Computed values

Q: What does GGA-PBEsol give for P on the Ga site in 3R-CuGaO₂ (14.3% P)?
A: The strong-absorption onset (α = 10 μm⁻¹) is 2.535 eV, the optical reflectivity at a wavelength of 589 nm is 22.89 %, the 589 nm refractive index is 2.815, the extinction coefficient k at 589 nm is 0.222, the 193 nm refractive index is 1.768 and the extinction coefficient k at 193 nm is 1.020.

Q: What does HSE06+SOC give for holes in MgAu2O4 [I41/a]?
A: The thermoelectric power (TEP) at 600 K with doping of 1e+18 per cubic centimetre is 754 uV/K, the thermoelectric power (TEP) at 600 K with doping of 1e+19 per cubic centimetre is 556 uV/K, the thermoelectric power (TEP) at 600 K with doping of 1e+20 per cubic centimetre is 363 uV/K and the thermoelectric power (TEP) at 600 K with doping of 1e+21 per cubic centimetre is 181 uV/K.

Q: What does r2SCAN meta-GGA give for SrRh₄Sn₂ [P4₂/mnm]?
A: The spectral extent of optical hyperbolicity is 0.00 eV and the average interband contribution to Im(ε) in the 800–2500 nm range is 36.

Task: estimate the r2SCAN meta-GGA result for Mg₁₄ZnBi [Amm2].
Answer: Zn 3d projected DOS at the Fermi level (states/eV per Zn atom) 0.005, Bi 6s projected DOS at the Fermi level (states/eV per Bi atom) 0.014 and Bi 6p projected DOS at the Fermi level (states/eV per Bi atom) 0.40

Task: estimate the r2SCAN+DMFT at 600 K with a fixed double counting, paramagnetic result for K2Cu4Co2S5 [I4/mmm] (double counting: fixed, bands: r2scan, kelvin: 600).
Answer: DMFT bandgap E_g in the PM phase 0.0 eV

Task: estimate the DFT-LDA result for MgRhZn [I4mm].
Answer: basal-plane ρλ 15.98 10⁻¹⁶ Ω m² and ρ_0 × λ (∥ c) 11.04 10⁻¹⁶ Ω m²

Q: What does r2SCAN meta-GGA give for RaBe(PO₄)F [Cc]?
A: The P-site V_zz is -1.70 ×10²¹ V/m², the P quadrupolar asymmetry parameter η_Q is 0.03, the F-site V_zz is 4.91 ×10²¹ V/m² and the F quadrupolar asymmetry parameter η_Q is 0.08.

Task: estimate the r2SCAN+rVV10 with HSE06 band edges result for O on P's site in Cs2RbInP2 [Ibam] (in the growth that favours it most) (remark: further charges may be stable).
Answer: formation energy in the +1 charge state with the Fermi level at the valence band maximum 0.79 eV, formation energy in the -1 charge state with the Fermi level at the valence band maximum 3.56 eV and formation energy in the -2 charge state with the Fermi level at the valence band maximum 5.76 eV

Q: What does r2SCAN+U give for CuZnF₄ [C2/c]?
A: The ΔH_f is -2.21 eV per atom.

Task: estimate the r2SCAN+rVV10 result for C₂₄H₂₁F₂NO₃ [P1].
Answer: dE_g/dP -58.5 meV/GPa, theoretical volumetric deformation potential of the energy gap 0.69 eV, theoretical volume deformation potential of the minimum direct band gap 0.69 eV and K 11.9 GPa

Q: What does r2SCAN meta-GGA give for Sc₃Mg₃CuGe₂ [P6̄2m]?
A: The ΔH_f is -0.55 eV per atom.

Q: What does r2SCAN meta-GGA give for the (1 1 0) surface of TiNi₈ [I4/mmm] (15.8 Å film)?
A: The average DOS within approximately ±0.2 eV of the Fermi level is 0.903 states/eV per atom, the spin polarization near the Fermi level is -66.50 % and the maximum atom-resolved spin moment is 0.559 μ_B.

Task: estimate the SevenNet-0 (machine-learned potential) result for Ag₇Cu [Fm3̄m].
Answer: bulk modulus B_0 93 GPa

Q: What does GGA-PBEsol give for Nb₂Si₃C₅ [P3m1]?
A: The elastic stiffness c33 is 386.9 GPa, the elastic stiffness c44 is 60.19 GPa, the Voigt-Reuss-Hill Poisson ratio ν_VRH is 0.294, the longitudinal wave velocity of the polycrystalline aggregate is 8.478 km/s, the shear sound speed (polycrystalline) is 4.577 km/s and the Debye temperature from elastic constants is 668.1 K.

Task: estimate the r2SCAN meta-GGA result for Sr₂PdZn₄Ge₃ [P4̄m2].
Answer: volume-specific absorption cross-section σ_abs/V of a small sphere in H₂O (400–700 nm) 12 μm²/μm³ and volume-specific absorption cross-section σ_abs/V of a small sphere in H₂O (700–1350 nm) 7.4 μm²/μm³

Q: What does GGA-PBEsol give for RuNiSn₄ [R3̄m]?
A: The volume is 20.3 Å^3/atom.

Q: What does r2SCAN meta-GGA give for NaCuC₂ [P4/mmm] (at 300 K)?
A: The κ-weighted median phonon speed is 9.0 km/s.

Task: estimate the r2SCAN meta-GGA result for LuCo₃ [R3̄m].
Answer: electron occupation of the 5d subshell per lutetium atom 2.4, mean energy of the filled lutetium 5d states measured from the Fermi level -2.77 eV, electron occupation of the 4f subshell per lutetium atom 14, mean energy of the filled lutetium 4f states measured from the Fermi level -4.51 eV, electron occupation of the 3d subshell per cobalt atom 7.8 and mean energy of the filled cobalt 3d states measured from the Fermi level -2.68 eV

Task: estimate the r2SCAN meta-GGA result for Cu₃Ag [P2₁/m].
Answer: worst-axis ρ_0λ 8.17 ×10⁻¹⁶ Ω m²

Task: estimate the r2SCAN+D3(BJ)-ATM+SOC result for Mo₃Cd [Pm3̄n].
Answer: volume 16.1 Å^3/atom

Task: estimate the r2SCAN shifted to the HSE06 gap result for K₄P₄O₁₂·2H₂O [P1̄].
Answer: absorption threshold for vertical transitions at α = 1 μm⁻¹ 7.78 eV, theoretical onset–gap separation (E_onset − E_gap) 0.70 eV, absorption threshold for vertical transitions at α = 10 μm⁻¹ 8.98 eV, direct absorption coefficient at 589 nm 0.00 per μm and ideal solar cell efficiency for a 0.5 μm thick absorber with direct absorption only 0.0 %

Task: estimate the HSE06+SOC result for electrons as charge carriers in PdGeS₃ [C2/m].
Answer: max. power factor/τ (T = 300 K) 8.7 ×10¹⁰ W/(m K² s), max. power factor/τ (T = 600 K) 29 ×10¹⁰ W/(m K² s) and max. power factor/τ (T = 900 K) 50 ×10¹⁰ W/(m K² s)

Task: estimate the r2SCAN+rVV10 result for Ba₃Cu₂Sb₄ [C2/m].
Answer: DOS(E_F) 0.43 per eV per atom

Task: estimate the r2SCAN meta-GGA result for Ag₂Al₂STe₃ [C2].
Answer: ΔH_f -0.54 eV per atom